orthorhombic La6BiSe4 (Cmcm, orthorhombic) by r2SCAN+rVV10 -> energy above hull 48 meV/atom, cohesive energy 5.38 eV/atom, states at Fermi level 0.69 per eV per atom, unenhanced Sommerfeld coefficient 17.9 mJ/(mol K²), density 6.72 g/cm³, formation energy with spin-orbit coupling -1.856 eV/atom
cubic NbFe4Ag (F-43m, cubic) by r2SCAN meta-GGA -> energy above hull 131 meV/atom, cohesive energy 4.55 eV/atom, states at Fermi level 0.99 per eV per atom, unenhanced Sommerfeld coefficient 13.98 mJ/(mol K²), density 8.64 g/cm³
Y2FePdC (P4/mmm) by r2SCAN meta-GGA -> energy above hull 40 meV/atom, cohesive energy 5.44 eV/atom, states at Fermi level 0.58 per eV per atom, unenhanced Sommerfeld coefficient 6.85 mJ/(mol K²), density 6.44 g/cm³
tetragonal Sc2CoNi (P4/mmm, tetragonal) by r2SCAN meta-GGA -> energy above hull 6 meV/atom, cohesive energy 4.75 eV/atom, states at Fermi level 0.40 per eV per atom, unenhanced Sommerfeld coefficient 3.80 mJ/(mol K²), density 5.50 g/cm³
tetragonal CaRh2Zn2 (P4/mbm, tetragonal) by r2SCAN meta-GGA -> energy above hull 95 meV/atom, cohesive energy 3.61 eV/atom, states at Fermi level 0.34 per eV per atom, unenhanced Sommerfeld coefficient 4.00 mJ/(mol K²), density 7.89 g/cm³
YVGe3 (P63/mmc) by r2SCAN meta-GGA -> energy above hull 31 meV/atom, cohesive energy 4.60 eV/atom, states at Fermi level 0.16 per eV per atom, unenhanced Sommerfeld coefficient 1.90 mJ/(mol K²), density 6.42 g/cm³
orthorhombic CaScSn2 (Amm2, orthorhombic) by r2SCAN meta-GGA -> energy above hull 108 meV/atom, cohesive energy 3.77 eV/atom, states at Fermi level 0.68 per eV per atom, unenhanced Sommerfeld coefficient 6.44 mJ/(mol K²), density 5.02 g/cm³, formation energy with spin-orbit coupling -0.616 eV/atom
orthorhombic Pt3In2Sb (Cmcm, orthorhombic) by r2SCAN meta-GGA -> energy above hull 0.0 meV/atom, cohesive energy 4.67 eV/atom, states at Fermi level 0.37 per eV per atom, unenhanced Sommerfeld coefficient 5.28 mJ/(mol K²), density 12.74 g/cm³, formation energy with spin-orbit coupling -0.570 eV/atom
tetragonal VFe4Ir15 (P4/mmm, tetragonal) by r2SCAN meta-GGA -> energy above hull 21 meV/atom, cohesive energy 6.69 eV/atom, states at Fermi level 0.86 per eV per atom, unenhanced Sommerfeld coefficient 40.8 mJ/(mol K²), density 19 g/cm³, formation energy with spin-orbit coupling -0.188 eV/atom
hexagonal In5Sb (P-62m, hexagonal) by r2SCAN meta-GGA -> energy above hull 141 meV/atom, cohesive energy 2.37 eV/atom, states at Fermi level 0.53 per eV per atom, unenhanced Sommerfeld coefficient 7.44 mJ/(mol K²), density 7.17 g/cm³, formation energy with spin-orbit coupling 0.057 eV/atom
tetragonal Ir8Zn (I4/mmm, tetragonal) by r2SCAN meta-GGA -> energy above hull 80 meV/atom, cohesive energy 6.47 eV/atom, states at Fermi level 0.88 per eV per atom, unenhanced Sommerfeld coefficient 18.81 mJ/(mol K²), density 20.83 g/cm³, formation energy with spin-orbit coupling 0.013 eV/atom
cubic Rh3Sb (Pm-3m, cubic) by r2SCAN meta-GGA -> energy above hull 9 meV/atom, cohesive energy 4.99 eV/atom, states at Fermi level 0.38 per eV per atom, unenhanced Sommerfeld coefficient 3.60 mJ/(mol K²), density 11.81 g/cm³, formation energy with spin-orbit coupling -0.264 eV/atom